Compound, Symmetry, Method, Result
MgAu3, Pm-3m, SCAN, cell volume V (4 atoms) 66.92 Å³; volume per atom 16.73 Å³
tetragonal PtCuRh₄Sc₂B₂, "I4/mmm, No. 139", r2SCAN, cell volume V (20 atoms) 274.6 Å³
hexagonal Nb₃ScO₆, "P-62m, No. 189", r2SCAN, cell volume V 120.0 Å³; number of formula units Z 1
monoclinic ReMnB₈, "P2/m, No. 10", r2SCAN, cell volume V 77.63 Å³; number of atoms in the cell 10
In4AuSb5, R3m, r2SCAN, cell volume V (hexagonal axes) 1015 Å³; number of atoms in the cell 30
triclinic Hg₆S₂Te₃Se, "P1, No. 1", PBEsol, cell volume V 362.7 Å³; number of atoms in the cell 12
tetragonal Cu₂TiHf₃, "P4mm, No. 99", r2SCAN, cell volume V (6 atoms) 106.1 Å³
monoclinic AlMgLiH₆, "P2₁, No. 4", r2SCAN, cell volume V (18 atoms) 158.9 Å³
orthorhombic Ru₂Zn₂O₅, "Pmn2₁, No. 31", r2SCAN, cell volume V 810.7 Å³; number of atoms in the cell 72
wurtzite CuI, -, GFN1-xTB (tight binding), cell volume V 118.9 Å³; number of formula units Z 2
rhombohedral Ti₂ZrHf₂O₁₀, "R3m, No. 160", PBEsol, "cell volume V (hexagonal axes, 45 atoms) 452.2 Å³"
trigonal Ti₃S₄Se₂, "P3m1, No. 156", rev-vdW-DF2, cell volume V 178.2 Å³; number of formula units Z 1